Calculations on CaZnIn(OH)S3 (P-3m1) with HSEsol yield a magnetic moment of 0.00 μB per formula unit.

With r²SCAN, we obtain for CoRhGe2 (P21) a magnetic moment of 0.00 μB per formula unit.

Calculations on Sr2CrReO6 (Fm-3m) with PBE+U (remark: doubtful) yield a magnetic moment of 1.0 μB per formula unit.

With r²SCAN, we obtain for Cs2K3Cd5P5 (Amm2) a magnetic moment of 0.00 μB per formula unit.

Calculations on Ba3SrF8 (I4/mmm) with PBE0 yield a magnetic moment of 0.00 μB per formula unit.

With r²SCAN+rVV10, we obtain for Bi4O7 (P-1) a magnetic moment of 0.00 μB per formula unit.

With r²SCAN, we obtain for Mg2CoGa3 (Cmcm) (remark: the magnetic order is undecided) a magnetic moment of 0.5 μB per formula unit.

Calculations on CrRh3 (I4/mmm) with r²SCAN (remark: another spin order may be lower) yield a magnetic moment of 2.04 μB per formula unit.

With r²SCAN, we obtain for K5Au4Se8Br (P4/m) a magnetic moment of 0.00 μB per formula unit.

With r²SCAN, we obtain for Nb6VSn (Pm-3) a magnetic moment of 0.70 μB per formula unit.

With r²SCAN, we obtain for HfTi4Te4 (I4/m) a magnetic moment of 0.00 μB per formula unit.

With r²SCAN, we obtain for B2C2N (R-3m) a magnetic moment of 0.00 μB per formula unit.